r2SCANh run on Cs2CuVO5 in P21/m, No. 11 finished: magnetic moment = 0.00 μB/formula unit
HSEsol run on GdPd in Cmcm, No. 63 finished: total magnetic moment per formula unit = 7.35 μB
r2SCAN0 run on LaMoO4 in C2/c, No. 15 finished: magnetic moment = 0.00 μB/formula unit
r2SCAN+U run on Fe2(SO4)2(OH)·H2O in P1 finished: total spin moment per formula unit = 0.00 μB